Simulation summary

NdAu2Al2 in #129 by r2SCAN (remark: 4f moments left out) → total magnetic moment per formula unit 0.00 μ_B
VReBr2Cl4 in #5 by r2SCAN+U+rVV10 → total magnetic moment per formula unit 0.00 μ_B
Cd2BeTe3 in Cc by r2SCAN+rVV10 → total magnetic moment per formula unit 0.00 μ_B
V2CO in #166 by r2SCAN → total magnetic moment per formula unit 0.00 μ_B